Computed values

- MgAl2SiN4 [Pmn21, orthorhombic]: HSE06 calculated Eg 5.7 eV